DFT results

## R-diniobium pentoxide
r²SCAN results
ε∞: 4.71
ionic permittivity: 16.9
refractive index: 2.17
birefringence: 0.079
sub-bandgap reflectance: 0.136
electronic polarizability: 13.0 Å³ per formula unit
experimental value: Nb2O5 (B, C2/c): refractive index 2.64 (at 632.8 nm)

## uranium difluoride dioxide (UO₂F₂) (No. 166)
HSE results
ε∞: 2.59
refractive index: 1.61
birefringence: 0.099
sub-bandgap reflectance: 0.055
electronic polarizability: 6.35 Å³ per formula unit

## As2SO6 (P21212)
r²SCAN and r²SCAN+rVV10 results
ε∞: 3.28
ionic permittivity: 6.33
refractive index: 1.81
birefringence: 0.188
sub-bandgap reflectance: 0.083
electronic polarizability: 12.9 Å³ per formula unit

## BaYZn₃CoO₇ (No. 36)
HSE results
ε∞: 3.88
refractive index: 1.97
birefringence: 0.024
sub-bandgap reflectance: 0.107
electronic polarizability: 20.9 Å³ per formula unit

## strontium lutetium oxide (SrLu₂O₄) (No. 227)
r²SCAN results
ε∞: 3.60
ionic permittivity: 10.0
refractive index: 1.90
birefringence: 0.000
sub-bandgap reflectance: 0.096
electronic polarizability: 12.3 Å³ per formula unit

## Cu₂MnGeS₄ (No. 121)
r²SCAN and HSE06 results
ε∞: 6.56
ionic permittivity: 2.14
refractive index: 2.56
birefringence: 0.072
sub-bandgap reflectance: 0.192
electronic polarizability: 23.5 Å³ per formula unit

## Ca₂MnHfO₆ (No. 14)
HSE results
ε∞: 4.88
refractive index: 2.21
birefringence: 0.016
sub-bandgap reflectance: 0.142
electronic polarizability: 15.5 Å³ per formula unit

## K₂ZnTe₂ (No. 72)
r²SCAN and r²SCAN+rVV10 results
ε∞: 4.54
ionic permittivity: 3.39
refractive index: 2.13
birefringence: 0.220
sub-bandgap reflectance: 0.130
electronic polarizability: 22.4 Å³ per formula unit

## NaBrO₂·3H₂O (No. 2)
HSE results
ε∞: 2.31
refractive index: 1.52
birefringence: 0.111
sub-bandgap reflectance: 0.043
electronic polarizability: 9.58 Å³ per formula unit

## Na₅PuO₆ (No. 12)
r²SCAN and HSE06 results
ε∞: 3.10
ionic permittivity: 8.25
refractive index: 1.76
birefringence: 0.027
sub-bandgap reflectance: 0.076
electronic polarizability: 15.0 Å³ per formula unit

## platinum disulphide (PtS₂) (No. 166)
HSE results
ε∞: 10.3
refractive index: 3.21
birefringence: 1.267
sub-bandgap reflectance: 0.276
electronic polarizability: 10.8 Å³ per formula unit

## scheelite scandium orthovanadate
HSE results
ε∞: 5.02
refractive index: 2.24
birefringence: 0.142
sub-bandgap reflectance: 0.147
electronic polarizability: 8.54 Å³ per formula unit

## indium(II) sulfide (InS) (No. 166)
r²SCAN and r²SCAN+rVV10 results
ε∞: 6.17
ionic permittivity: 2.56
refractive index: 2.48
birefringence: 0.104
sub-bandgap reflectance: 0.181
electronic polarizability: 7.99 Å³ per formula unit

## MgCd2ZnSe4 (I-4)
HSE results
ε∞: 5.51
refractive index: 2.35
birefringence: 0.015
sub-bandgap reflectance: 0.162
electronic polarizability: 30.0 Å³ per formula unit

## Sr5Si2N6 (C2/c)
r²SCAN results
ε∞: 4.94
ionic permittivity: 15.2
refractive index: 2.22
birefringence: 0.032
sub-bandgap reflectance: 0.144
electronic polarizability: 29.2 Å³ per formula unit